[r²SCAN+rVV10] triclinic C28H22N4O2 [No. 2]: 11 component of the elastic stiffness tensor in Voigt notation = 17.0 GPa, 12 component of the elastic stiffness tensor in Voigt notation = 14.3 GPa, 13 component of the elastic stiffness tensor in Voigt notation = 4.6 GPa, 22 component of the elastic stiffness tensor in Voigt notation = 21.4 GPa, 23 component of the elastic stiffness tensor in Voigt notation = 7.7 GPa, 33 component of the elastic stiffness tensor in Voigt notation = 38.8 GPa
[r²SCAN+rVV10] orthorhombic BaAu2InS4 [No. 23]: 44 component of the elastic stiffness tensor in Voigt notation = 15.8 GPa, 55 component of the elastic stiffness tensor in Voigt notation = 17.1 GPa, 66 component of the elastic stiffness tensor in Voigt notation = 6.3 GPa
[r²SCAN+U] monoclinic CrO(PO4) [No. 9]: 44 component of the elastic stiffness tensor in Voigt notation = 20.4 GPa, 55 component of the elastic stiffness tensor in Voigt notation = 62.9 GPa, 66 component of the elastic stiffness tensor in Voigt notation = 67.0 GPa, 15 component of the elastic stiffness tensor in Voigt notation = -61.6 GPa, 25 component of the elastic stiffness tensor in Voigt notation = -11.5 GPa, 35 component of the elastic stiffness tensor in Voigt notation = -40.5 GPa
[r²SCAN+rVV10] C8H12N6NiO6 [P21/c]: 44 component of the elastic stiffness tensor in Voigt notation = 9.0 GPa, 55 component of the elastic stiffness tensor in Voigt notation = 5.4 GPa, 66 component of the elastic stiffness tensor in Voigt notation = 26.6 GPa, 15 component of the elastic stiffness tensor in Voigt notation = 1.0 GPa, 25 component of the elastic stiffness tensor in Voigt notation = 12.3 GPa, 35 component of the elastic stiffness tensor in Voigt notation = 4.8 GPa
[r²SCAN] TiRhPtGa [I-4m2]: 11 component of the elastic stiffness tensor in Voigt notation = 281 GPa, 12 component of the elastic stiffness tensor in Voigt notation = 199 GPa, 13 component of the elastic stiffness tensor in Voigt notation = 163 GPa, 33 component of the elastic stiffness tensor in Voigt notation = 336 GPa, 44 component of the elastic stiffness tensor in Voigt notation = 80.2 GPa, 66 component of the elastic stiffness tensor in Voigt notation = 171 GPa
[r²SCAN+rVV10] monoclinic Y6PtTe3Se2 [No. 12]: 11 component of the elastic stiffness tensor in Voigt notation = 144 GPa, 12 component of the elastic stiffness tensor in Voigt notation = 24.1 GPa, 13 component of the elastic stiffness tensor in Voigt notation = 32.0 GPa, 22 component of the elastic stiffness tensor in Voigt notation = 119 GPa, 23 component of the elastic stiffness tensor in Voigt notation = 64.9 GPa, 33 component of the elastic stiffness tensor in Voigt notation = 106 GPa
[r²SCAN+U] triclinic CoFe(PO4)2 [No. 1]: 44 component of the elastic stiffness tensor in Voigt notation = 46.4 GPa, 55 component of the elastic stiffness tensor in Voigt notation = 38.7 GPa, 66 component of the elastic stiffness tensor in Voigt notation = 49.2 GPa, 14 component of the elastic stiffness tensor in Voigt notation = 7.2 GPa, 15 component of the elastic stiffness tensor in Voigt notation = -1.8 GPa, 16 component of the elastic stiffness tensor in Voigt notation = -3.3 GPa
[r²SCAN+U] orthorhombic Ca3CoAl4O10 [No. 29]: 44 component of the elastic stiffness tensor in Voigt notation = 60.3 GPa, 55 component of the elastic stiffness tensor in Voigt notation = 56.3 GPa, 66 component of the elastic stiffness tensor in Voigt notation = 47.5 GPa
[r²SCAN] orthorhombic Ba2Pd8As [No. 38]: 44 component of the elastic stiffness tensor in Voigt notation = 38.1 GPa, 55 component of the elastic stiffness tensor in Voigt notation = 48.4 GPa, 66 component of the elastic stiffness tensor in Voigt notation = 24.9 GPa
[r²SCAN] ZrTiIr [Imma]: 11 component of the elastic stiffness tensor in Voigt notation = 247 GPa, 12 component of the elastic stiffness tensor in Voigt notation = 86.2 GPa, 13 component of the elastic stiffness tensor in Voigt notation = 165 GPa, 22 component of the elastic stiffness tensor in Voigt notation = 385 GPa, 23 component of the elastic stiffness tensor in Voigt notation = 127 GPa, 33 component of the elastic stiffness tensor in Voigt notation = 296 GPa
[r²SCAN] hexagonal GdPtSn [No. 189]: 11 component of the elastic stiffness tensor in Voigt notation = 192 GPa, 12 component of the elastic stiffness tensor in Voigt notation = 71.8 GPa, 13 component of the elastic stiffness tensor in Voigt notation = 87.5 GPa, 33 component of the elastic stiffness tensor in Voigt notation = 164 GPa, 44 component of the elastic stiffness tensor in Voigt notation = 63.2 GPa
[r²SCAN] cubic HfZrCo4 [No. 216]: 11 component of the elastic stiffness tensor in Voigt notation = 264 GPa, 12 component of the elastic stiffness tensor in Voigt notation = 130 GPa, 44 component of the elastic stiffness tensor in Voigt notation = 96.1 GPa
[r²SCAN] monoclinic Ta4V2C3As3 [No. 15]: 44 component of the elastic stiffness tensor in Voigt notation = 168 GPa, 55 component of the elastic stiffness tensor in Voigt notation = 169 GPa, 66 component of the elastic stiffness tensor in Voigt notation = 118 GPa, 15 component of the elastic stiffness tensor in Voigt notation = 3.6 GPa, 25 component of the elastic stiffness tensor in Voigt notation = 3.8 GPa, 35 component of the elastic stiffness tensor in Voigt notation = 4.5 GPa
[r²SCAN] orthorhombic Hf3NiPt2GaAl2 [No. 38]: 11 component of the elastic stiffness tensor in Voigt notation = 229 GPa, 12 component of the elastic stiffness tensor in Voigt notation = 137 GPa, 13 component of the elastic stiffness tensor in Voigt notation = 135 GPa, 22 component of the elastic stiffness tensor in Voigt notation = 279 GPa, 23 component of the elastic stiffness tensor in Voigt notation = 104 GPa, 33 component of the elastic stiffness tensor in Voigt notation = 280 GPa
[r²SCAN] orthorhombic Li3FeN2 [No. 72]: 44 component of the elastic stiffness tensor in Voigt notation = 53.1 GPa, 55 component of the elastic stiffness tensor in Voigt notation = 54.2 GPa, 66 component of the elastic stiffness tensor in Voigt notation = 53.4 GPa
[r²SCAN+rVV10] monoclinic YGaF6 [No. 12] (remark: elastically unstable): 11 component of the elastic stiffness tensor in Voigt notation = 193 GPa, 12 component of the elastic stiffness tensor in Voigt notation = 2.3 GPa, 13 component of the elastic stiffness tensor in Voigt notation = 111 GPa, 22 component of the elastic stiffness tensor in Voigt notation = 62.7 GPa, 23 component of the elastic stiffness tensor in Voigt notation = -2.5 GPa, 33 component of the elastic stiffness tensor in Voigt notation = 148 GPa
[r²SCAN] TiNb6In [Pm-3]: 11 component of the elastic stiffness tensor in Voigt notation = 238 GPa, 12 component of the elastic stiffness tensor in Voigt notation = 125 GPa, 44 component of the elastic stiffness tensor in Voigt notation = 47.8 GPa
[r²SCAN] rhombohedral Ba6NiPd2Au [No. 146]: 15 component of the elastic stiffness tensor in Voigt notation = -1.2 GPa
[r²SCAN+rVV10] HgCd2Se3 [Cc]: 11 component of the elastic stiffness tensor in Voigt notation = 76.9 GPa, 12 component of the elastic stiffness tensor in Voigt notation = 44.3 GPa, 13 component of the elastic stiffness tensor in Voigt notation = 40.0 GPa, 22 component of the elastic stiffness tensor in Voigt notation = 77.1 GPa, 23 component of the elastic stiffness tensor in Voigt notation = 40.0 GPa, 33 component of the elastic stiffness tensor in Voigt notation = 81.8 GPa
[r²SCAN] tarbuttite (Zn2(PO4)(OH)): 45 component of the elastic stiffness tensor in Voigt notation = 8.5 GPa, 46 component of the elastic stiffness tensor in Voigt notation = 13.2 GPa, 56 component of the elastic stiffness tensor in Voigt notation = -0.6 GPa
[r²SCAN] monoclinic Cu2ZrTeS2 [No. 12]: 44 component of the elastic stiffness tensor in Voigt notation = 16.2 GPa, 55 component of the elastic stiffness tensor in Voigt notation = 19.2 GPa, 66 component of the elastic stiffness tensor in Voigt notation = 19.1 GPa, 15 component of the elastic stiffness tensor in Voigt notation = 15.9 GPa, 25 component of the elastic stiffness tensor in Voigt notation = 7.7 GPa, 35 component of the elastic stiffness tensor in Voigt notation = 8.6 GPa
[r²SCAN+rVV10] triclinic C7H10FN3O3S [No. 2]: 44 component of the elastic stiffness tensor in Voigt notation = 4.8 GPa, 55 component of the elastic stiffness tensor in Voigt notation = 5.1 GPa, 66 component of the elastic stiffness tensor in Voigt notation = 4.3 GPa, 14 component of the elastic stiffness tensor in Voigt notation = 0.3 GPa, 15 component of the elastic stiffness tensor in Voigt notation = 1.2 GPa, 16 component of the elastic stiffness tensor in Voigt notation = -1.1 GPa
[r²SCAN+rVV10] orthorhombic YO(NO3) [No. 54]: 11 component of the elastic stiffness tensor in Voigt notation = 180 GPa, 12 component of the elastic stiffness tensor in Voigt notation = 37.0 GPa, 13 component of the elastic stiffness tensor in Voigt notation = 44.9 GPa, 22 component of the elastic stiffness tensor in Voigt notation = 66.8 GPa, 23 component of the elastic stiffness tensor in Voigt notation = 35.1 GPa, 33 component of the elastic stiffness tensor in Voigt notation = 178 GPa
[r²SCAN] monoclinic NiPt2Cu2 [No. 12]: 44 component of the elastic stiffness tensor in Voigt notation = 81.7 GPa, 55 component of the elastic stiffness tensor in Voigt notation = 55.7 GPa, 66 component of the elastic stiffness tensor in Voigt notation = 91.3 GPa, 15 component of the elastic stiffness tensor in Voigt notation = 38.4 GPa, 25 component of the elastic stiffness tensor in Voigt notation = -5.1 GPa, 35 component of the elastic stiffness tensor in Voigt notation = -20.9 GPa